First-principles data

| Crystal | Symmetry | Theory | Result |
|---|---|---|---|
| MgRh5Hg2B2 | P4/mbm, tetragonal | r²SCAN | unit cell volume (20 atoms) 275.0 Å³ |
| RuS2 | Pnnm, orthorhombic | PET-MAD-S 1.6 (machine-learned potential) | unit cell volume (6 atoms) 92.48 Å³; volume per atom 15.41 Å³ |
| Hf3RhAu2Al3 | P-62m | r²SCAN | unit cell volume (Z = 1) 158.3 Å³ |
| Rb2TiBr4Cl2 | I4/mmm | r²SCAN | unit cell volume (18 atoms) 562.4 Å³ |